When ZrB2 (P6/mmm) is measured, the bulk modulus is 218 GPa. Calculations on AlB2-type zirconium boride with r2SCAN, Reuss's bound at 300 K yield a bulk modulus (Reuss bound) at room temperature calculated with r²SCAN of 234 GPa.